DFT results

Task: estimate the GGA-PBEsol result for Ti2TaMo3 (space group P3m1).
Answer: lowest optical-branch frequency at the BZ center (negative for an imaginary mode) 139.2 1/cm, phonon-limited basal-plane resistivity at 300 K 25.11 μΩ cm, ρ_ph(300 K) along c 21.21 μΩ cm, EPC constant λ 0.530 and electron MFP at 300 K 3.809 nm